At the DFT (r2SCAN) level, antiperovskite Sc3TlC shows a volume of the unit cell (5 atoms) of 93.35 Å³ and a volume per atom of 18.67 Å³.
At the r2SCAN+rVV10 level, ThBiSb (#139) shows a volume of the unit cell (12 atoms) of 369.6 Å³.
According to DFT (r2SCAN), Sc5SbTe5 (Cm) has a volume of the unit cell of 614.2 Å³, a number of atoms in the cell of 22 and a volume per atom of 27.92 Å³.
According to MEAM (force field), MnFeNi (P3m1) has a volume of the unit cell of 35.24 Å³ and a number of formula units Z of 1.
At the vdW-DF level, HfNbMn2 (P4/mmm) shows a volume of the unit cell (4 atoms) of 62.21 Å³.
At the r2SCAN+D3(BJ)-ATM level, Rh4Pt5 (#139) shows a volume of the unit cell of 261.1 Å³, a number of formula units Z of 2 and a volume per atom of 14.50 Å³.
At the MACE-MPA-0 (machine-learned potential) level, MgPb4S5 (#166) shows a volume of the unit cell (hexagonal axes, 30 atoms) of 758.4 Å³.
According to HISS, WRu3 (P63/mmc) has a volume of the unit cell (8 atoms) of 109.3 Å³.
According to DFT (r2SCAN), Ba3TiN3 (P63/m) has a volume of the unit cell of 396.8 Å³ and a number of formula units Z of 2.
At the DFT (r2SCAN) level, Hf2CoAs (#11) shows a volume of the unit cell (8 atoms) of 137.0 Å³.
According to DFT (r2SCAN), Fe2Ge (#57) has a volume of the unit cell (Z = 4) of 152.2 Å³ and a volume per atom of 12.68 Å³.
At the BEEF-vdW level, rock-salt ytterbium phosphide shows a volume of the unit cell (8 atoms) of 182.3 Å³ and a volume per atom of 22.79 Å³.
At the GFN1-xTB (tight binding) level, NbV5C4 (#83) (remark: doubtful: it relaxed to a cell whose proportions differ from the given one's by over 8%) shows a volume of the unit cell of 89.57 Å³ and a number of formula units Z of 1.
At the MS-PBEl level, Y2AgSi (#225) shows a volume of the unit cell (16 atoms) of 365.2 Å³ and a volume per atom of 22.83 Å³.
At the hybrid DFT (HSE06) level, Zn4Se3S (P-43m) shows a volume of the unit cell of 178.6 Å³ and a number of atoms in the cell of 8.
At the SOGGA level, V3Re2WP6 (#162) shows a volume of the unit cell of 158.5 Å³ and a number of atoms in the cell of 12.
At the DFT (PBEsol) level, VFe2In (#225) shows a volume of the unit cell (16 atoms) of 204.0 Å³.
According to r2SCANh, BaAg2SiO4 (#23) has a volume of the unit cell (16 atoms) of 234.1 Å³.
According to PBE+D3(BJ), ordered Mg0.75Cd0.25O (#215) has a volume of the unit cell of 103.5 Å³, a number of atoms in the cell of 8 and a volume per atom of 12.93 Å³.
According to MACE-MPA-0 (machine-learned potential), YAgO2 (#194) has a volume of the unit cell of 137.5 Å³ and a number of atoms in the cell of 8.
According to DFT (r2SCAN), Y2In2AlSn3 (#47) has a volume of the unit cell (Z = 1) of 195.2 Å³ and a volume per atom of 24.40 Å³.
According to DFT (PBEsol), ordered Na0.5Li2.5Sb (#156) has a volume of the unit cell of 167.2 Å³, a number of atoms in the cell of 8 and a volume per atom of 20.90 Å³.
At the DFT (r2SCAN) level, Tb2Co2GeC (Immm) shows a volume of the unit cell (Z = 2) of 201.4 Å³.
According to DFT (r2SCAN), In2Ga2S5Se (#5) has a volume of the unit cell of 415.8 Å³, a number of formula units Z of 2 and a volume per atom of 20.79 Å³.
According to r2SCAN+D3(BJ)-ATM+SOC, Fr4SeS5 (Cm) has a volume of the unit cell of 722.0 Å³ and a number of formula units Z of 2.
At the PET-OMat-S (machine-learned potential) level, Ga2NAs (#156) shows a volume of the unit cell (Z = 1) of 69.34 Å³.
According to PET-OMat-S (machine-learned potential), ideal β-cristobalite germanium dioxide has a volume of the unit cell of 509.4 Å³, a number of atoms in the cell of 24 and a volume per atom of 21.22 Å³.
According to hybrid DFT (HSE06), Rb2MgClBr3 (#71) has a volume of the unit cell (Z = 2) of 462.4 Å³ and a volume per atom of 33.03 Å³.
At the DFT-LDA level, B1 scandium phosphide shows a volume of the unit cell (Z = 4) of 141.3 Å³.
At the DFT (PBE) level, Ba2TiSnO6 (#123) shows a volume of the unit cell of 138.9 Å³ and a number of atoms in the cell of 10.
At the hybrid DFT (HSE06) level, Ir2Au (I4/mmm) shows a volume of the unit cell (Z = 2) of 91.52 Å³ and a volume per atom of 15.25 Å³.
According to DFT-LDA, Rb2TiBr4I2 (#12) has a volume of the unit cell of 550.7 Å³ and a number of atoms in the cell of 18.